Simulation summary

According to DFT (r2SCAN), NaCl-type baria (1.5 GPa) has a volume of 20.9 Å^3/atom.